At the r²SCAN level, Y$_2$RuZn$_{16}$ in R3m, No. 160 shows an energy above the convex hull of 15 meV atom⁻¹, an atomization energy per atom of 2.27 eV per atom, a DOS at E$_F$ of 0.36 per eV per atom, an unrenormalised electronic heat capacity coefficient of 16.3 mJ/(mol K²) and a density of 7.50 g/cm3.

According to r²SCAN, La$_2$Cu$_4$AsP$_3$ in P$\bar{4}$m2, No. 115 has an energy above the convex hull of 47 meV atom⁻¹, an atomization energy per atom of 4.43 eV per atom, a DOS at E$_F$ of 0.18 per eV per atom, an unrenormalised electronic heat capacity coefficient of 4.2 mJ/(mol K²) and a density of 6.77 g/cm3.

At the r²SCAN level, Ir$_4$Zn$_5$Ga in C2/m, No. 12 shows an energy above the convex hull of 84 meV atom⁻¹, an atomization energy per atom of 4.13 eV per atom, a DOS at E$_F$ of 0.23 per eV per atom, an unrenormalised electronic heat capacity coefficient of 5.5 mJ/(mol K²), a density of 14.19 g/cm3 and a formation energy per atom including spin-orbit coupling of -0.238 eV per atom.

At the r²SCAN level, BaCaPt$_2$Sn$_2$ in P$\bar{3}$m1, No. 164 shows an energy above the convex hull of 70 meV atom⁻¹, an atomization energy per atom of 4.58 eV per atom, a DOS at E$_F$ of 0.70 per eV per atom, an unrenormalised electronic heat capacity coefficient of 9.84 mJ/(mol K²), a density of 8.63 g/cm3 and a formation energy per atom including spin-orbit coupling of -0.888 eV per atom.

According to r2SCAN+rVV10, Ba2Ag3ZnBi4 in P-4m2 has an energy above the convex hull of 33 meV atom⁻¹, an atomization energy per atom of 3.05 eV per atom, a DOS at E$_F$ of 0.15 per eV per atom, an unrenormalised electronic heat capacity coefficient of 3.6 mJ/(mol K²), a density of 8.68 g/cm3 and a formation energy per atom including spin-orbit coupling of -0.451 eV per atom.

According to r²SCAN, Sc$_2$Ni$_4$GaSi$_3$ in P$\bar{4}$m2, No. 115 has an energy above the convex hull of 22 meV atom⁻¹, an atomization energy per atom of 5.10 eV per atom, a DOS at E$_F$ of 0.56 per eV per atom, an unrenormalised electronic heat capacity coefficient of 13.2 mJ/(mol K²) and a density of 5.71 g/cm3.

At the r²SCAN level, ScNbNi$_6$ in Pmm2, No. 25 shows an energy above the convex hull of 31 meV atom⁻¹, an atomization energy per atom of 5.11 eV per atom, a DOS at E$_F$ of 0.47 per eV per atom, an unrenormalised electronic heat capacity coefficient of 8.80 mJ/(mol K²) and a density of 8.29 g/cm3.

According to r²SCAN, CrTa$_3$S$_6$ in P6$_3$22, No. 182 has an energy above the convex hull of 0.0 meV atom⁻¹, an atomization energy per atom of 5.77 eV per atom, a DOS at E$_F$ of 0.17 per eV per atom, an unrenormalised electronic heat capacity coefficient of 3.9 mJ/(mol K²), a density of 7.44 g/cm3 and a formation energy per atom including spin-orbit coupling of -1.255 eV per atom.